Calculated properties

DFT-r2SCAN predicts that VTi2Na3Se6 (space group C2/m) has an electron mass (along a) of 0.93 m_e and an electron mass (along b) of 1.7 m_e.
r2SCAN+rVV10 gives Rb2OsO2Br4 (space group I4/mmm) an electron mass (in the ab plane) of 0.63 m_e and an electron mass (along c) of 41 m_e.
r2SCAN+rVV10 predicts that C17H15NO4 (space group P1) has an electron mass (at 9° from the normal to the bc plane) of 5.6 m_e, an electron mass (at 17° from [01−1]) of 8.7 m_e and an electron mass (at 14° from [011]) of 24 m_e.
r2SCAN+rVV10 gives CdK2HBr5 (space group Cmc2_1) an electron mass (along a) of 0.35 m_e, an electron mass (along b) of 0.38 m_e and an electron mass (along c) of 0.52 m_e.
r2SCAN+U gives NiAgSrF6 (space group P2_1/c) an electron mass (at 20° from [101]) of 2.6 m_e, an electron mass (along b) of 6.6 m_e and an electron mass (at 3° from [10−1]) of 33 m_e.
r2SCAN+rVV10 gives PbLiCsS2 (space group C2/m) an electron mass (along b) of 0.39 m_e, an electron mass (at 25° from [10−1]) of 0.49 m_e and an electron mass (along [101]) of 0.78 m_e.
r2SCAN+rVV10 gives As2O3 (space group P21) an electron mass (at 9° from [10−1]) of 0.55 m_e, an electron mass (at 4° from [101]) of 1.1 m_e and an electron mass (along b) of 2.4 m_e.
r2SCAN+rVV10 predicts that C12H14MoO3Si (space group P-1) has an electron mass (at 13° from a) of 2.6 m_e, an electron mass (at 16° from the normal to the ac plane) of 7.5 m_e and an electron mass (at 6° from the normal to the ab plane) of 34 m_e.
DFT-r2SCAN predicts that Ga2CdSeS3 (space group P1) has an electron mass (at 21° from [1−10]) of 0.21 m_e, an electron mass (at 21° from [01−1]) of 0.22 m_e and an electron mass (at 12° from the normal to the ab plane) of 0.27 m_e.
r2SCAN+rVV10 gives ErRbSeS (space group R3m) an electron mass (in the ab plane) of 0.46 m_e and an electron mass (along c) of 0.66 m_e.
DFT-r2SCAN predicts that Pb2GeSe4O12 (space group P2_1/c) has an electron mass (at 3° from [10−1]) of 0.76 m_e, an electron mass (at 5° from [101]) of 1.4 m_e and an electron mass (along b) of 2.0 m_e.
r2SCAN+rVV10 predicts that francium oxide (space group R-3m) has an electron mass (in the ab plane) of 0.24 m_e and an electron mass (along c) of 0.30 m_e.
r2SCAN+rVV10 gives C15H12O7 (space group P-1) an electron mass (at 6° from a) of 1.6 m_e and an electron mass (at 17° from b) of 4.1 m_e.
DFT-r2SCAN gives TiAg4S5 (space group I4) an electron mass (in the ab plane) of 0.40 m_e and an electron mass (along c) of 7.7 m_e.
r2SCAN+rVV10 predicts that C16H11BrN2O3 (space group P-1) has an electron mass (at 15° from b) of 8.2 m_e and an electron mass (at 16° from the normal to the ab plane) of 35 m_e.
r2SCAN+rVV10 gives Rb5AsS4F2 (space group Amm2) an electron mass (along a) of 0.70 m_e, an electron mass (along b) of 1.2 m_e and an electron mass (along c) of 1.8 m_e.
DFT-r2SCAN predicts that CaCr2Se4 (space group P2/m) has an electron mass (along b) of 0.42 m_e, an electron mass (at 8° from [101]) of 0.57 m_e and an electron mass (at 3° from [10−1]) of 1.4 m_e.
r2SCAN+rVV10 predicts that HgSH (space group P21/c) has an electron mass (at 3° from [10−1]) of 0.21 m_e, an electron mass (along b) of 0.98 m_e and an electron mass (at 4° from [101]) of 6.2 m_e.
DFT-r2SCAN predicts that BiTeO4 (space group C2) has an electron mass (at 13° from a) of 0.45 m_e, an electron mass (at 13° from the normal to the ab plane) of 1.4 m_e and an electron mass (along b) of 1.9 m_e.
r2SCAN+rVV10 predicts that RbUOBr4 (space group C2/m) has an electron mass (at 14° from [101]) of 14 m_e, an electron mass (along b) of 14 m_e and an electron mass (at 15° from [10−1]) of 31 m_e.
DFT-r2SCAN gives Re2CdBa4O12 (space group R3m) an electron mass (in the ab plane) of 1.9 m_e and an electron mass (along c) of 16 m_e.
DFT-r2SCAN gives K3AsF6 (space group P2_1/c) an electron mass (at 13° from a) of 1.6 m_e, an electron mass (along b) of 2.1 m_e and an electron mass (at 13° from the normal to the ab plane) of 2.7 m_e.
DFT-r2SCAN predicts that NaTlSe2O8 (space group C2/m) has an electron mass (along b) of 0.41 m_e, an electron mass (at 3° from the normal to the bc plane) of 0.64 m_e and an electron mass (at 3° from c) of 0.98 m_e.
DFT-r2SCAN predicts that BeCsAsO4 (space group Pna2_1) has an electron mass (along b) of 0.47 m_e, an electron mass (along c) of 0.49 m_e and an electron mass (along a) of 0.54 m_e.
r2SCAN+rVV10 predicts that K6GeBr8 (space group R-3) has an electron mass (in the ab plane) of 2.8 m_e and an electron mass (along c) of 2.2 m_e.
r2SCAN+U predicts that GaAu2NiO6 (space group C2/c) has an electron mass (along b) of 2.1 m_e, an electron mass (at 7° from the normal to the ab plane) of 2.8 m_e and an electron mass (at 7° from a) of 4.5 m_e.
DFT-r2SCAN predicts that Sc2TeO6 (space group P42/mnm) has an electron mass (in the ab plane) of 6.5 m_e and an electron mass (along c) of 0.70 m_e.
DFT-r2SCAN gives VFeKS3 (space group P2_1/m) an electron mass (along b) of 2.6 m_e and an electron mass (along c) of 6.1 m_e.
r2SCAN+rVV10 predicts that CuAsF5 (space group C2/c) has an electron mass (at 13° from the normal to the bc plane) of 11 m_e and an electron mass (at 13° from c) of 24 m_e.
DFT-r2SCAN predicts that Li3RbSe2 (space group C2/m) has an electron mass (at 17° from c) of 0.28 m_e, an electron mass (at 17° from the normal to the bc plane) of 0.34 m_e and an electron mass (along b) of 0.36 m_e.
r2SCAN+rVV10 predicts that AgYCaTe3 (space group P2_1/m) has an electron mass (at 4° from a) of 0.24 m_e, an electron mass (along b) of 0.30 m_e and an electron mass (at 4° from the normal to the ab plane) of 1.8 m_e.
r2SCAN+rVV10 gives VCoCs2S4 (space group Fddd) an electron mass (along a) of 8.2 m_e and an electron mass (along c) of 45 m_e.